First-principles data

stannite Cu₂HgSiTe₄ / PBE0 / calculated largest spacing between adjacent energy levels near the Fermi level 1.613 eV / calculated energy of the lowest unoccupied state relative to the highest occupied state 1.613 eV
Zn₈CdSe₉ (Cm), close pair / HSEsol / calculated largest spacing between adjacent energy levels near the Fermi level 1.974 eV / calculated energy of the lowest unoccupied state relative to the highest occupied state 1.974 eV
ordered Hf₀.₅Zr₀.₅SnSe₄ (P3m1) / BEEF-vdW / calculated largest spacing between adjacent energy levels near the Fermi level 0.465 eV / calculated energy of the lowest unoccupied state relative to the highest occupied state 0.465 eV
RbK2LaI6 (R3), neutral I vacancy (site 2 of 2), 30-atom cell / DFT-HSE06 / calculated largest spacing between adjacent energy levels near the Fermi level 3.474 eV / calculated energy of the lowest unoccupied state relative to the highest occupied state 0.894 eV / net spin magnetic moment per cell 1 μB / largest on-site spin moment 0.213 μB
TeSe₂, point defect P_Se in a sheet, 1 in 24 / DFT-r2SCAN / calculated largest spacing between adjacent energy levels near the Fermi level 0.690 eV / calculated energy of the lowest unoccupied state relative to the highest occupied state 0.000 eV
Y3CuSiSe7 (P63), I substituting for Se (site 2 of 3), 1 in 14 / r2SCAN+rVV10 / calculated largest spacing between adjacent energy levels near the Fermi level 1.769 eV / calculated energy of the lowest unoccupied state relative to the highest occupied state 0.000 eV
AgCuZnSiTe₄ (I4̄), point defect Ge_Si, 1 in 4 / evGW0@r2SCAN / calculated largest spacing between adjacent energy levels near the Fermi level 0.501 eV / calculated energy of the lowest unoccupied state relative to the highest occupied state 0.501 eV
Cs₂K₂HgAs₂ (R3̄m), neutral point defect Cs_K, 28-atom cell / DFT-HSE06 / calculated largest spacing between adjacent energy levels near the Fermi level 1.287 eV / calculated energy of the lowest unoccupied state relative to the highest occupied state 1.287 eV